## Rh3In/Os(0001) at +2% strain, 110 °C, 10000 Pa
PBE results
remark: counted from water less hydrogen
ΔE(O*): 0.95 eV

## Cu/Ru(0001) at −1% strain, 145 °C, 10 Pa
RPBE results
remark: counted from water less hydrogen
ΔE(O*): 0.78 eV